Simulation summary

Calculations on Sr3AsBi (Pmmn) with PBEsol yield a formation energy of -1.03 eV per atom.
With LDA, we obtain for VSnPtTe6 (Cm) (remark: doubtful: it includes the strain energy of another functional's geometry) a formation energy of -0.16 eV per atom.
With PET-OMAD-S (machine-learned potential), we obtain for Hg2Zn2Se3Te (#6) a formation energy of -0.36 eV per atom.
Calculations on Ca4Bi2O9 (#14) with r2SCAN yield a formation energy of -2.26 eV per atom.
Calculations on Co2PtSe4 (#227) with r2SCAN yield a formation energy of -0.31 eV per atom.
With LDA, we obtain for RbNaPtC6N6 (#149) (remark: doubtful: it includes the strain energy of another functional's geometry) a formation energy of 0.08 eV per atom.
Calculations on Ta3Mo2CN4 (#156) with PET-OMat-S (machine-learned potential) yield a formation energy of -0.80 eV per atom.
Calculations on a random mixed crystal of PtxPd1−xGe (x = 0.75) (#62) with r2SCAN yield a formation energy of -0.47 eV per atom.